DFT results

## In2SeS2 (space group I41md)
r²SCAN+rVV10 results
volume of the unit cell (20 atoms): 603.2 Å³

## Zr-Ta-Ru compound ZrTaRu2 (space group P4/mmm, tetragonal)
DFT-PBEsol results
volume of the unit cell (4 atoms): 64.79 Å³
volume per atom: 16.20 Å³

## Ta-Co-Cu compound Ta2CoCu (space group Amm2, orthorhombic)
DFT-PBE results
volume of the unit cell: 118.1 Å³
number of atoms in the cell: 8

## elpasolite K2NaCrF6
PET-OMat-S (machine-learned potential) results
volume of the unit cell: 599.8 Å³
number of atoms in the cell: 40

## strontium iron oxide (Sr3Fe2O7) (space group Cmcm, orthorhombic)
DFT-r2SCAN results
volume of the unit cell (48 atoms): 589.4 Å³

## SnGe (space group P63/mmc)
DFT-r2SCAN results
volume of the unit cell: 96.33 Å³
number of formula units Z: 2

## Ca3 N1 Sb1 (space group P6_3/mmc, hexagonal)
DFT-HSE06 results
volume of the unit cell (20 atoms): 468.6 Å³

## SrCd2Si2 (space group I4/mmm)
PET-OMAD-S (machine-learned potential) results
volume of the unit cell: 216.9 Å³
number of atoms in the cell: 10
volume per atom: 21.69 Å³

## titanium silicide (TiSi) (space group Cmmm, orthorhombic)
DFT-PBEsol results
volume of the unit cell (4 atoms): 56.49 Å³

## Ta3Ru4Cu (space group Pmmm)
SG4 results
volume of the unit cell: 118.6 Å³
number of formula units Z: 1

## 3R-MoSSe (space group R3m, rhombohedral)
SevenNet-l3i5+D3(BJ) (machine-learned potential) results
volume of the unit cell (hexagonal axes): 164.3 Å³
number of formula units Z: 3
volume per atom: 18.26 Å³

## molybdenum chloride (MoCl3) (space group P-31c, trigonal)
r²SCAN+U+rVV10 results
volume of the unit cell (Z = 4): 388.2 Å³